{"compound": "rhombohedral MgAgLuTe3", "space_group": "R3m, No. 160", "method": "Boltzmann equation in r2SCAN", "mean relative phonon linewidth at 300 K (BTE, r2SCAN) [%]": 11.13}